Calculated properties

With PBEsol, we obtain for Ge₃NiRh₂ (P3̄m1) a cell volume V (Z = 1) of 81.38 Å³.
With r2SCAN, we obtain for O₂SrZn (Cmcm) a cell volume V of 220.4 Å³ and a number of formula units Z of 4.
With r²SCAN+rVV10, we obtain for Ba₂La₆O₁₁ (P3̄m1) a cell volume V of 327.9 Å³ and a number of atoms in the cell of 19.
Calculations on CaILaO₆ (P3̄1c) with PBE yield a cell volume V (18 atoms) of 272.5 Å³.